Computed values

Crystal  Case  Method  Remark  Result
bismuth(0001)/lithium phosphate (010)  -  r2SCAN+rVV10 with HSE06 band edges  -  φ$_{Bn}$ 4.86 eV
Ti→W substitution at the TiC(111)∥4H-SiC(0001) interface  3.05 × 10¹⁴ atoms per square centimeter  DFT-r2SCAN  the cell has a built-in field; an idealized interface; this method failed its lab check on Si and Ge  Φ$_{Bn}$ 1.02 eV; hole Schottky barrier height 1.58 eV
Fm-3m TaN(100) on Pnma YF3(010), fit 2  -  r2SCAN+rVV10 with HSE06 band edges  this method failed a lab check: a barrier's change between two metals on one substrate  φ$_{Bn}$ 2.43 eV; φ$_{Bp}$ 7.88 eV
RhIn on GaSb(001)  -  r2SCAN with HSE06 band edges  this method failed its lab check  φ$_{Bn}$ 0.39 eV; φ$_{Bp}$ 0.14 eV
Ir$_4$Si$_5$(100) deposited on RbSmO$_2$(0001)  -  r2SCAN+rVV10 with HSE06 band edges  this method failed a lab check: a barrier's change between two metals on one substrate; 4f levels left out  φ$_{Bn}$ 4.19 eV; φ$_{Bp}$ 0.69 eV
Er$_3$Si$_5$/6H-SiC(000$\bar{1}$)  -  r2SCAN with HSE06 band edges  this method failed its lab check; 4f levels left out  φ$_{Bn}$ 1.75 eV; φ$_{Bp}$ 1.16 eV
titanium monotelluride/AlGaN$_2$(0001)  -  r2SCAN with HSE06 band edges  this method failed its lab check  φ$_{Bn}$ 0.94 eV; φ$_{Bp}$ 3.25 eV
arsenic(0001) deposited on cubic zirconia(111)  -  r2SCAN+rVV10 with HSE06 band edges  this method failed a lab check: a barrier's change between two metals on one substrate  φ$_{Bn}$ 1.81 eV; φ$_{Bp}$ 3.19 eV
ScCo/germanium(111)  -  r2SCAN with HSE06 band edges  this method failed its lab check  φ$_{Bn}$ 0.26 eV; φ$_{Bp}$ 0.40 eV
platinum(001)/lanthanum oxybromide (001)  -  r2SCAN+rVV10 with HSE06 band edges  -  φ$_{Bn}$ 2.00 eV
Ge(111)/Y$_3$Ge$_5$(0001) heterointerface with Ga atoms occupying Ge sites  1.2 × 10¹⁴ atoms per square centimeter  DFT-HSE06  an idealized interface; the same calculation in r2SCAN failed its lab check  Φ$_{Bn}$ 0.29 eV; hole Schottky barrier height 0.46 eV
P6/mmm YSi2(10-11) on Cmce P(010)  -  r2SCAN+rVV10 with HSE06 band edges  this method failed a lab check: a barrier's change between two metals on one substrate  φ$_{Bn}$ 0.24 eV; φ$_{Bp}$ 0.16 eV
P6/mmm YGa2(11-20) on P63/mmc CaIn2P2(0001)  -  r2SCAN+rVV10 with HSE06 band edges  this method failed a lab check: a barrier's change between two metals on one substrate  φ$_{Bn}$ 0.88 eV; φ$_{Bp}$ 0.26 eV
NbAu$_2$(10$\bar{1}$0) deposited on cubic copper(I) iodide (110)  -  r2SCAN+rVV10 with HSE06 band edges  this method failed a lab check: a barrier's change between two metals on one substrate  φ$_{Bn}$ 1.71 eV; φ$_{Bp}$ 0.843 eV
Cl in an interstitial site at the interface of a CoSi$_2$(001) film with a Si$_{0.5}$Ge$_{0.5}$(001) substrate  1.62 × 10¹⁴ atoms per square centimeter  DFT-HSE06  a lone dopant may differ; an idealized interface; the same calculation in r2SCAN failed its lab check  Φ$_{Bn}$ 0.50 eV; hole Schottky barrier height 0.43 eV
lanthanum monosilicide/aluminum antimonide (001)  -  r2SCAN with HSE06 band edges  this method failed a lab check: a barrier's change between two contacts on one III–V crystal; this method failed a lab check: a barrier's change between two nitrides or other such compounds on Si or Ge  φ$_{Bn}$ 0.659 eV; φ$_{Bp}$ 0.912 eV